1. ordered Zr2Ge0.5Si0.5 (No. 124): r2SCAN meta-GGA atomic volume 19.7 Å³/atom
2. MgIrSi (No. 62): r2SCAN meta-GGA elastic constant C11 244 GPa, elastic constant C12 76.7 GPa, elastic constant C13 108 GPa, elastic constant C22 275 GPa, elastic constant C23 142 GPa, elastic constant C33 289 GPa
3. CsEuZnO3 (Cmcm): r2SCAN meta-GGA formation energy -2.17 eV/atom
4. BaYSi4N7 (No. 186), 600 K: r2SCAN meta-GGA phonon frequency at 50% of cumulative κ_lat (grain size 100 nm) 87 cm-1, phonon frequency at 90% of cumulative κ_lat (grain size 100 nm) 460 cm-1
5. Sn2SeI2 (No. 166): r2SCAN+rVV10 energy offset between the first and second valence bands 1.68 eV
6. ScAgCuIn (No. 216): HSE06 hybrid DFT incompressibility 94 GPa
7. BaSrMg2Bi4 (No. 107): r2SCAN+rVV10 real part ε1 of the complex permittivity for 633 nm light 8.0, ε″(633 nm) 3.4
8. ordered PbSe0.5Te0.5 (No. 129), biaxial ε∥ = +1.6%, (001) plane: r2SCAN meta-GGA lowest optical-branch frequency at the BZ center (negative for an imaginary mode) -57.69 cm-1
9. InNbF5 (No. 74): r2SCAN meta-GGA net magnetic moment μ 0.00 μB per atom
10. Sr3AlAs3 (No. 64), Al on the As site (Al_As), 8f (0, 0.21, 0.4), growth conditions giving the lowest defect formation energy: r2SCAN+rVV10 with HSE06 band edges E_f(q = -2, EF = E_VBM) 4.69 eV
11. Ba2ZnBiAs (No. 11): r2SCAN+rVV10 E_hull 26 meV atom⁻¹, cohesive energy (E_coh) 3.38 eV/atom, crystallographic density Dx 5.83 g/cc, ΔHf (incl. SOC) -1.020 eV/atom
12. CaMg6La (No. 187), neutral Mg on the La site (Mg_La), relative to the pure elements, supercell of 48 atoms: DFT-LDA (remark: doubtful: it includes the strain energy of another functional's geometry) formation enthalpy 0.85 eV